Rb3Zn2VF9 (P-3m1); r²SCAN+U; magnitude of the V quadrupole coupling constant: 0.027 MHz; highest NQR transition frequency for V: 0.006 MHz
Ca2LaMoO6 (P-1); r²SCAN+U; magnitude of the La quadrupole coupling constant: 113 MHz; highest NQR transition frequency for La: 23.7 MHz; EFG tensor eigenvalue Vzz for Mo: 6.93 ×10²¹ V/m²; EFG asymmetry parameter η at the Mo site: 0.41; magnitude of the Mo quadrupole coupling constant: 3.69 MHz; highest NQR transition frequency for Mo: 1.07 MHz